| formula | space group | theory | cell volume V (5 atoms) [Å³] |
|---|---|---|---|
| cubic CaGeO3 perovskite | No. 221 | MACE-MPA-0 (machine-learned potential) | 54.31 |